We ran PBE on hexagonal lithium borocarbide (P63/mmc, hexagonal) and found that its calculated least direct gap is 1.37 eV.

We ran HSE06 on cubic lanthanum trihydride and found that its calculated least direct gap is 0.42 eV, its density is 5.50 g/cm³ and its energy above competing phases is 12 meV/atom. As measured, it has an optical gap of 1.87 eV and a density of 5.36 g/cm³ (face-centred cubic).

When MgF2 (I4/m) is calculated with HSE06, the calculated least direct gap is 9.57 eV. In the lab, MgF2 (P42/mnm) shows an optical gap of 11.8 eV (single crystal).

When LiAlGeO4 (P6422) is calculated with HSE06, the calculated least direct gap is 5.90 eV.

We ran HSE06 on monoclinic NaBaInAs2 (C2/m, monoclinic) and found that its calculated least direct gap is 1.62 eV and its density is 4.68 g/cm³.

We ran HSE06 on stibiocolumbite (NbSbO4) and found that its calculated least direct gap is 3.82 eV. Measurements on it find a band gap of 3.12 eV (powder).

We ran HSE06 on KSrSb (F-43m) and found that its calculated least direct gap is 2.17 eV.

When tetragonal Y2Bi2Th3O12 (I4/mmm, tetragonal) is calculated with HSE06, the calculated least direct gap is 1.13 eV.